{"formula": "Co₃O₄", "sg": "Fd3̄m, no. 227", "case": "at T = 600 K", "xc": "r2SCAN+U", "cubic-to-harmonic force ratio in percent at classical thermal displacements": 19, "four-phonon percentage of the total scattering rate of heat-carrying phonons": 7, "tunnelling contribution as a percentage of thermal conductivity": 3}
{"formula": "Mg₂BeCl₆", "sg": "C2/c, no. 15", "xc": "r2SCAN+rVV10 shifted to the HSE06 gap", "long-wavelength index of refraction": 1.64, "high-frequency dielectric constant ε_∞": 2.70, "optical constant n at 589 nm": 1.66, "optical birefringence (λ → ∞)": 0.016, "double refraction for 589 nm light": 0.016, "constringence": 51}
{"formula": "Mg2Mn3VS8", "sg": "C2/m", "xc": "r²SCAN", "principal EFG component V_zz at the Mg site [×10²¹ V/m²]": -0.54, "magnesium electric field gradient (EFG) asymmetry parameter": 0.82, "magnitude of C_Q(Mg) [MHz]": 2.62, "highest-frequency Mg NQR line [MHz]": 0.714, "principal EFG component V_zz at the V site [×10²¹ V/m²]": -5.78, "vanadium electric field gradient (EFG) asymmetry parameter": 0.63}
{"formula": "ZnAl₂SiN₄", "sg": "I4̄2m, no. 121", "xc": "r2SCAN+rVV10", "average volume per atom [A^3/atom]": 10.3}
{"formula": "Ag2AsS2", "sg": "C2/m", "xc": "r²SCAN", "remark": "without LO-TO splitting", "highest Γ-point phonon frequency [1/cm]": 373}
{"formula": "Bi₅Nb₃O₁₅", "sg": "Pnc2, no. 30", "xc": "r2SCAN+rVV10 shifted to the HSE06 gap", "long-wavelength index of refraction": 2.31, "high-frequency dielectric constant ε_∞": 5.36, "optical constant n at 589 nm": 2.39, "optical birefringence (λ → ∞)": 0.051, "double refraction for 589 nm light": 0.062, "E_onset (direct absorption, α = 1/μm) [eV]": 3.98}
{"formula": "CaNi9Zn2", "sg": "P4/mbm", "xc": "r²SCAN", "net magnetic moment μ [μB/atom]": 0.42}
{"formula": "C38H20F12N4O4Pd2", "sg": "P-1", "xc": "r2SCAN+rVV10", "⟨q_Bader⟩(N) [e]": -1.23, "⟨q_Bader⟩(H) [e]": 0.07, "⟨q_Bader⟩(Pd) [e]": 0.90, "⟨q_Bader⟩(C) [e]": 0.38, "⟨q_Bader⟩(O) [e]": -1.13, "⟨q_Bader⟩(F) [e]": -0.67}
{"formula": "BaSr₂CrF₈", "sg": "P1̄, no. 2", "xc": "r2SCAN+U", "elastic tensor component C11 [GPa]": 82.6, "elastic tensor component C12 [GPa]": 32.7, "elastic tensor component C13 [GPa]": 32.6, "elastic tensor component C22 [GPa]": 85.3, "elastic tensor component C23 [GPa]": 34.3, "elastic tensor component C33 [GPa]": 82.4}
{"formula": "BeSnPAs", "sg": "Cc", "xc": "LAK", "formation enthalpy [eV atom⁻¹]": -0.24}
{"formula": "Zr₂NbBi", "sg": "P4/mmm, no. 123", "xc": "GGA-PBEsol", "bulk modulus [GPa]": 120}
{"formula": "Ca3Mg2Ag6", "sg": "Im-3m", "xc": "r²SCAN", "average volume per atom [A^3/atom]": 23.0}
{"formula": "Ca₂TeF₂", "sg": "I4/mmm, no. 139", "case": "lanthanum atom occupying a calcium lattice site, 1 out of 10", "xc": "GGA-PBEsol", "net magnetic moment of the simulation cell (spin only) [μ_B]": 1, "largest local spin magnetic moment μ_spin [μ_B]": 0.167}
{"formula": "C₁₂H₁₂Br₂CdN₂", "sg": "C2/c, no. 15", "xc": "r2SCAN+rVV10", "electron DOS effective mass [mₑ]": 6.1, "effective density of states at the conduction band edge at 300 K [cm^-3]": 3.8e+20, "gap to the next-higher conduction band [eV]": 0.39, "effective mass of a hole (m*_h) [mₑ]": 5.4, "hole DOS mass m_dh [mₑ]": 6.1, "N_v at 300 K [cm^-3]": 3.8e+20}
{"formula": "Sr₈NiMn₂N₈", "sg": "C2/m, no. 12", "xc": "r²SCAN", "Ni magnetic moment [μ_B]": -0.91, "Mn magnetic moment [μ_B]": 1.38}
{"formula": "Fe₅Co₃", "sg": "I4/mmm, no. 139", "xc": "HSE", "calculated bandgap [eV]": 0.00}